Simulation summary

Q: What does DFT-r2SCAN give for KZn4AsP2 (space group R-3m) (absolute temperature 300 K)?
A: The frequency at which the normalised accumulated lattice thermal conductivity reaches 50% is 57 cm⁻¹ and the frequency at which the normalised accumulated lattice thermal conductivity reaches 90% is 140 cm⁻¹.

Q: What does r²SCAN+U give for Li3Cr4O8 (space group R-3m)?
A: The ΔE to next VB (same spin) is 0.05 eV.

Q: What does r²SCAN+U+rVV10 give for FrNaFe2Cl8 (space group C2/m)?
A: The ΔE to next VB (same spin) is 0.01 eV.

Q: What does DFT-r2SCAN give for PdCu5Zn6 (space group Cmmm)?
A: The DOS(EF) is 0.26 per eV per atom.